Computed values

We ran GGA-PBEsol on MnTl2FCl3 (Immm) (remark: not the ground state) and found that its net magnetic moment is 5.00 μB/formula unit. We ran HSE06+D3 on IrGa2Bi3O9 (P-3) and found that its net magnetisation is 0.00 μB per formula unit. We ran MS1 on VHf2S2Se4 (P3m1) (remark: another spin order may be lower) and found that its magnetic moment is 1.06 μB per formula unit. We ran r²SCAN on AlBe4C2N (P-3m1) and found that its net moment per formula unit is 0.00 μB.